Calculations on CdAgRhH₆ (#216) with optB88-vdW yield a formation enthalpy of 0.11 eV/atom.